[PBEsol] Zr4SnC2Sb (P-6m2): conventional cell volume (8 atoms) = 140.3 Å³
[r2SCAN] BaSrGe2O6 (Fm-3m): unit cell volume = 460.8 Å³, number of formula units Z = 4
[PBEsol] AgBiP2Se6 (R-3): unit-cell volume (hexagonal axes, Z = 6) = 1511 Å³
[PET-OMat-S (machine-learned potential)] Fe2Co3PdNi2 (Cmmm): volume of the unit cell (16 atoms) = 186.5 Å³, volume per atom = 11.65 Å³